Simulation summary

HfCr2MnS6 (R3); r²SCAN; shear modulus 46.1 GPa; E-modulus 118 GPa; lateral contraction ratio ν 0.28; crystallographic density Dx 4.73 g/cc; inverse volume compressibility 87.8 GPa; universal anisotropy index (5G_V/GR + KV/KR − 6) 0.27
Al3HoCl12 (P3112); r2SCAN+rVV10 shifted to the HSE06 gap; ordinary-ray index of refraction at a wavelength of 589 nm 1.65; index of refraction for c-polarized light (589 nm) 1.64
CoFe3Zr2 (P63/mmc), in the Nb2Fe3Co lattice; PBEsol; density of states within about 0.4 eV of the Fermi energy 1.167 states/eV per atom; spin polarisation near the Fermi level 1.52 %; largest on-site spin moment 0.610 μ_B
Ca6As2PI3 (C2/m); HSE06; calculated Eg 2.24 eV
Zn3CuRh2 (P4/mmm); r²SCAN; imaginary part of the dielectric constant due to interband transitions at 0.5 eV 31; imaginary part of the dielectric constant due to interband transitions at 0.75 eV 27; imaginary part of the dielectric constant due to interband transitions at 1 eV 27; imaginary part of the dielectric constant due to interband transitions at 1.25 eV 24; imaginary part of the dielectric constant due to interband transitions at 1.5 eV 21; imaginary part of the dielectric constant due to interband transitions at 2 eV 20
GaPO3S (P1), hole carriers; r2SCAN + SOC; thermopower at 600 K for a doping level of 1e+18 cm⁻³ 785 μV/K; thermopower at 600 K for a doping level of 1e+19 cm⁻³ 586 μV/K; thermopower at 600 K for a doping level of 1e+20 cm⁻³ 388 μV/K; thermopower at 600 K for a doping level of 1e+21 cm⁻³ 192 μV/K
ScGe (Immm); r²SCAN; nearest-neighbour Sc–Ge distance 2.74 Å
MnTe2 (Fd-3m); SCAN+rVV10; net spin moment 1.02 μB per atom
Ta5N6 (P63/mcm), dilute yttrium-for-tantalum substitution; r²SCAN (remark: with a chemical potential of -1.7 eV for the replaced atom); solution energy relative to the elemental solute -3.04 eV
ZnCdPt2 (P4/mmm); r2SCAN + SOC (remark: The undoped crystal's own electrons and holes change the coefficient by 10 μV/K or more up to 10²¹ per cm³ at 300 K, up to 10²¹ at 600 K and up to 10²¹ at 900 K, and the second set's often at heavier doping and lower temperature too. Those values hang on the overlap, and on giving electrons and holes the same relaxation time); undoped Seebeck coefficient at room temperature in the density-of-states scattering model -6 μV/K; undoped Seebeck coefficient at 600 K in the density-of-states scattering model -12 μV/K; undoped Seebeck coefficient at 900 K in the density-of-states scattering model -15 μV/K
AlAgSiSe4 (I-4); r2SCAN+rVV10; K0 41 GPa
SrNiBr6 (R-3); MS0; average volume per atom 29.9 Å³/atom
TiIn2O5 (Cmcm), n-type carriers; r2SCAN + SOC; thermopower at 600 K for a doping level of 1e+18 cm⁻³ -638 μV/K; thermopower at 600 K for a doping level of 1e+19 cm⁻³ -440 μV/K; thermopower at 600 K for a doping level of 1e+20 cm⁻³ -248 μV/K; thermopower at 600 K for a doping level of 1e+21 cm⁻³ -90 μV/K
GaCu2Mg (C2/m); PBEsol; density of states within about 0.4 eV of the Fermi energy 0.270 states/eV per atom
U2CrS6 (P21/c); r²SCAN; average partial charge on chromium by Bader partitioning 1.36 e; average partial charge on uranium by Bader partitioning 2.16 e; average partial charge on sulfur by Bader partitioning -0.95 e
PdAgAsO6 (P-31c); r²SCAN; mh* (ab plane) 2.3 mₑ; hole effective mass along the c axis 2.1 mₑ
MgEr2 (I4/mmm); r²SCAN; bare conduction-electron plasma energy Ep 3.02 eV; lowest bare plasma energy over all polarisations 2.79 eV; energy of the lowest plasmon mode 12.35 eV; absorptance averaged over the solar spectrum in the opaque limit 42 %; luminous transmittance of a 10 nm thick film 24 %; spectral width of the hyperbolic regime 0.00 eV
Co4Fe3Si (I4/mmm), (114) facet, Co4Fe3Si termination above Co4Fe3Si; r²SCAN; outward displacement of the outermost Co atoms relative to the slab centre -0.09 Å; outward displacement of the outermost Fe atoms relative to the slab centre 0.01 Å; outward displacement of the outermost Si atoms relative to the slab centre -0.03 Å
LiScP2O7 (P21), at 600 K; r²SCAN; force from third-order IFCs as % of that from second-order IFCs at classical thermal displacements 19; 100 × τ_4ph⁻¹/τ_total⁻¹ for heat-carrying modes 31; percentage of κ_lat carried by phonon coherences 36
Zr3HfS3Se5 (Cm), at p = 2 GPa; LDA; calculated lowest direct band-gap energy E_dir 0.331 eV
ScAsO3 (C2/c), evaluated at temperature T = 300 K; r²SCAN; lattice contribution to the thermal conductivity 5.4 W/(m·K); monoisotopic lattice thermal conductivity 5.4 W/(m·K); lattice thermal conductivity at a grain size of 100 nm 3.5 W/(m·K); thermal diffusivity α (lattice only) 2.3 mm²/s; CV per unit volume 2.33 MJ/(m³ K); heat-capacity-weighted anharmonic linewidth (% of frequency) 1.8
AgBi3O10P2 (P1); r²SCAN; K0 60 GPa
Cs2PtF6 (P-3m1), holes; HSE06 + SOC (remark: The holes are so heavy that they may hop rather than move in bands, which the calculation assumes); maximum power factor divided by relaxation time at room temperature 0.25 ×10¹⁰ W/(m K² s); maximum power factor divided by relaxation time at 600 K 0.13 ×10¹⁰ W/(m K² s); maximum power factor divided by relaxation time at 900 K 0.091 ×10¹⁰ W/(m K² s)
Mo2Y5O12 (P21/m); r2SCAN+U; energy above the ground-state hull 0.0 meV per atom; crystallographic density Dx 5.46 g/cc